DFT results

| Formula | Space group | Functional | Result |
|---|---|---|---|
| MnIr2Ga8 | C2/m | r²SCAN | bare plasma frequency ω$_{pl}$ 2.48 eV; square root of the mean-square Fermi velocity 4.21 ×10⁵ m/s; electrical resistivity times electron MFP 36.2 ×10⁻¹⁶ Ω m²; minimum plasma frequency 1.90 eV; highest plasma frequency ω$_{p}$ in any direction 3.01 eV; resistivity × MFP along the best axis 24.5 ×10⁻¹⁶ Ω m² |
| KCu$_{2}$ICl$_{2}$ | P2$_{1}$/m, No. 11 | r2SCAN+rVV10 | K-site V$_{zz}$ 0.82 ×10²¹ V/m²; asymmetry parameter η of the K EFG tensor 0.59; magnitude of C$_{Q}$(K) 1.19 MHz; highest K NQR frequency 0.629 MHz; Cu-site V$_{zz}$ 2.49 ×10²¹ V/m²; asymmetry parameter η of the Cu EFG tensor 0.51 |